| crystal | theory | remark | result |
|---|---|---|---|
| fcc Cu(111) on top of tetragonal MgF2(110) | r2SCAN+rVV10 | this method failed a lab check: work of separation | work of separation (WoS) 0.558 J/m² |
| Co(0001) in contact with MoN-ended δ-MoN-structured MoN(11−20) | r2SCAN+rVV10 | this method failed its lab check | interfacial cleavage energy 3.46 J/m²; interfacial work of adhesion (bounded above by 2γ of the metal) 3.46 J/m²; contact angle θ 69 ° |
| orthorhombic PrScO3(100) on top of cubic GaAs(110) | r2SCAN+rVV10 | - | work of separation (WoS) 1.40 J/m²; shortest distance across the interface 1.91 Å; interfacial dipole shift -1.32 eV |
| Fm-3m BaO(100) on I4/mmm Bi2O2Se(112) | r2SCAN+rVV10 | - | work of separation (WoS) 0.788 J/m²; shortest distance across the interface 2.18 Å; interfacial dipole shift -1.95 eV |
| orthorhombic IrSi(011) on top of fcc Cu(111) | r2SCAN+rVV10 | - | work of separation (WoS) 3.18 J/m²; shortest distance across the interface 2.22 Å; Φ(IrSi) − Φ(Cu) -0.0643 eV |
| hexagonal Cd(0001) on top of cubic TaN(100) | r2SCAN+rVV10 | - | work of separation (WoS) 1.20 J/m²; shortest distance across the interface 2.58 Å; Φ(Cd) − Φ(TaN) 0.98 eV |
| Fm-3m Th(111) on P63/mmc Ru(0001) | r2SCAN+rVV10 | - | work of separation (WoS) 4.28 J/m²; shortest distance across the interface 2.56 Å; Φ(Th) − Φ(Ru) -1.53 eV |
| tetragonal Zn3P2(001) on top of cubic MgSe(100) | r2SCAN+rVV10 | - | work of separation (WoS) 0.657 J/m²; shortest distance across the interface 2.52 Å; interfacial dipole shift 1.61 eV |
| Pm-3m MgAg(100) on Cccm SrGa2Te4(010) | r2SCAN+rVV10 | this method failed a lab check: work of separation | work of separation (WoS) 0.62 J/m² |
| I4/mmm Ba4Sb2O(001) on R-3m KErS2(10-14) | r2SCAN+rVV10 | - | work of separation (WoS) 0.45 J/m²; shortest distance across the interface 3.10 Å; interfacial dipole shift -0.19 eV |
| tetragonal CuBSe2(110) on top of hexagonal MoTe2(0001), coincidence cell 2 | r2SCAN+rVV10 | - | work of separation (WoS) 0.262 J/m²; shortest distance across the interface 3.54 Å; interfacial dipole shift -0.101 eV |
| CuAu(101) in contact with Ti-ended 211 MAX-structured Ti2SnC(0001) | r2SCAN+rVV10 | - | interfacial cleavage energy 4.03 J/m²; interfacial work of adhesion (bounded above by 2γ of the metal) 2.81 J/m²; contact angle θ 0 °; interfacial spacing d 2.32 Å |
| P63/mmc WS2(0001) on R3m MoS2(0001) | r2SCAN+rVV10 | - | work of separation (WoS) 0.363 J/m²; shortest distance across the interface 3.54 Å; interfacial dipole shift -0.0322 eV |
| Fm-3m KI(100) on I-42m Zr3GeO8(001) | r2SCAN+rVV10 | - | work of separation (WoS) 0.397 J/m²; shortest distance across the interface 2.96 Å; interfacial dipole shift -1.00 eV |
| cubic antiperovskite K3OI(110) on top of orthorhombic YF3(010) | r2SCAN+rVV10 | - | work of separation (WoS) 0.19 J/m²; shortest distance across the interface 2.61 Å; interfacial dipole shift -0.50 eV |
| Pa-3 PdAs2(111) on R-3m GeSb2Te4(0001) | r2SCAN+rVV10 | this method failed a lab check: work of separation | work of separation (WoS) 0.83 J/m² |
| cubic InAs(100) on top of cubic SrS(100) | r2SCAN+rVV10 | - | work of separation (WoS) 0.711 J/m²; shortest distance across the interface 2.71 Å; interfacial dipole shift 1.45 eV |
| Fm-3m SrTe(100) on F-43m BP(110) | r2SCAN+rVV10 | - | work of separation (WoS) 0.660 J/m²; shortest distance across the interface 2.47 Å; interfacial dipole shift -1.79 eV |
| rhombohedral GeTe(11-20) on top of tetragonal Cu2ZnGeSe4(101) | r2SCAN+rVV10 | - | work of separation (WoS) 0.62 J/m²; shortest distance across the interface 2.41 Å; interfacial dipole shift -0.45 eV |
| chalcopyrite AgInTe2(001) on top of cubic Si(110), coincidence cell 4 | r2SCAN+rVV10 | - | work of separation (WoS) 1.51 J/m²; shortest distance across the interface 2.48 Å; interfacial dipole shift 0.406 eV |
| hexagonal BN(0001) on top of orthorhombic CaNb2O4(011) | r2SCAN+rVV10 | - | work of separation (WoS) 0.632 J/m²; shortest distance across the interface 2.46 Å; interfacial dipole shift -0.192 eV |
| cubic InP(100) on top of tetragonal InPS4(100) | r2SCAN+rVV10 | - | work of separation (WoS) 1.06 J/m²; shortest distance across the interface 2.12 Å; interfacial dipole shift 0.392 eV |
| tetragonal WSi2(001) on top of cubic ZnS(110) | r2SCAN+rVV10 | this method failed a lab check: work of separation | work of separation (WoS) 1.32 J/m² |
| tetragonal CdZnTe2(100) [zincblende (110)] on top of tetragonal CuGaS2(110) | r2SCAN+rVV10 | - | work of separation (WoS) 0.393 J/m²; shortest distance across the interface 2.56 Å; interfacial dipole shift -0.539 eV |
| Cc Cu2GeS3(010) on Fd-3m Si(110) | r2SCAN+rVV10 | - | work of separation (WoS) 2.33 J/m²; shortest distance across the interface 2.23 Å; interfacial dipole shift 0.216 eV |
| hexagonal YGa2(10-11) on top of tetragonal InGaP2(100) [zincblende (110)] | r2SCAN+rVV10 | this method failed a lab check: work of separation | work of separation (WoS) 1.57 J/m² |
| orthorhombic SrBi2Ta2O9(100) on top of kesterite-type Cu2ZnSnS4(001), coincidence cell 3 | r2SCAN+rVV10 | - | work of separation (WoS) 0.825 J/m²; shortest distance across the interface 1.99 Å; interfacial dipole shift -1.41 eV |
| I4/mmm Gd2BiO2(001) on C2221 BaNb2O6(021) | r2SCAN+rVV10 | this method failed a lab check: work of separation | work of separation (WoS) 1.07 J/m² |
| orthorhombic In4Te3(010) on top of tetragonal HgCdTe2(100) [zincblende (110)] | r2SCAN+rVV10 | - | work of separation (WoS) 0.32 J/m²; shortest distance across the interface 2.95 Å; interfacial dipole shift -0.25 eV |
| rutile-type IrO2(110) on top of α-Co2Si(100) | r2SCAN+rVV10 | - | work of separation (WoS) 3.56 J/m²; shortest distance across the interface 1.82 Å; Φ(IrO2) − Φ(Co2Si) 2.02 eV |
| rhombohedral NaScO2(10-14) on top of orthorhombic ZnCl2(010) | r2SCAN+rVV10 | - | work of separation (WoS) 0.700 J/m²; shortest distance across the interface 1.95 Å; interfacial dipole shift -2.33 eV |
| cubic SrTl(110) on top of orthorhombic Zr3AlN(001) | r2SCAN+rVV10 | - | work of separation (WoS) 1.69 J/m²; shortest distance across the interface 2.81 Å; Φ(SrTl) − Φ(Zr3AlN) -0.77 eV |